When orthorhombic CsK2HgCl5 in Immm is calculated with r2SCAN+rVV10, the distance to the next valence band is 0.29 eV.
When C6H10ClN3 in C2/c is calculated with r2SCAN+rVV10, the distance to the next valence band is 0.00 eV.
When Mg4GeSi in P4/mmm is calculated with r²SCAN, the distance to the next valence band is 0.00 eV.
We ran r²SCAN on monoclinic NaC2O2 in P2_1/c and found that its distance to the next valence band is 0.21 eV.
When monoclinic Rb3PaSn2S6 in C2/m is calculated with r2SCAN+rVV10, the distance to the next valence band is 0.67 eV.
When monoclinic Rb2Pm2HfTe6 in C2/m is calculated with r2SCAN+rVV10, the distance to the next valence band is 0.00 eV.
When monoclinic GaSiTe3 in C2/m is calculated with r2SCAN+rVV10, the distance to the next valence band is 0.01 eV.
We ran r2SCAN+rVV10 on TlAgHgS2 in C2/m and found that its distance to the next valence band is 0.39 eV.
We ran r²SCAN on monoclinic LiTbP4O12 in C2/c and found that its distance to the next valence band is 0.00 eV.
We ran r2SCAN+rVV10 on Cd3AsI2Br in Pm and found that its distance to the next valence band is 0.16 eV.
We ran r²SCAN on tetragonal TbBi2O4Cl in P4/mmm and found that its distance to the next valence band is 0.57 eV.
We ran r2SCAN+rVV10 on orthorhombic SnGe2Se2S in Cmc2_1 and found that its distance to the next valence band is 0.32 eV.
We ran r2SCAN+rVV10 on orthorhombic C18H12BeN2O2S2 in Aea2 and found that its distance to the next valence band is 0.00 eV.
When trigonal Ba3In2WO9 in P-3m1 is calculated with r²SCAN, the distance to the next valence band is 0.00 eV.
We ran r²SCAN on Ga2O3 in Ia-3 and found that its distance to the next valence band is 0.00 eV.
We ran r²SCAN on tetragonal SrAcScO4 in I4mm and found that its distance to the next valence band is 0.00 eV.
We ran r²SCAN on monoclinic CsLa(CO3)2 in C2/c and found that its distance to the next valence band is 0.08 eV.
We ran r²SCAN on Ca2Mg3H10 in C2/m and found that its distance to the next valence band is 0.29 eV.
When orthorhombic CsRbAgBi in Ama2 is calculated with r2SCAN+rVV10, the distance to the next valence band is 0.00 eV.
When trigonal GeAsTe3 in P-31m is calculated with r2SCAN+rVV10, the distance to the next valence band is 0.56 eV.
We ran r2SCAN+rVV10 on monoclinic C6H18N4O6 in P2_1/c and found that its distance to the next valence band is 0.00 eV.
We ran r2SCAN+rVV10 on cubic Rb2LiInBr6 in Fm-3m and found that its distance to the next valence band is 0.00 eV.
We ran r2SCAN+rVV10 on cubic Cs2NaLuAt6 in Fm-3m and found that its distance to the next valence band is 0.00 eV.
When monoclinic CsPb(BF4)3 in Cm is calculated with r²SCAN, the distance to the next valence band is 0.24 eV.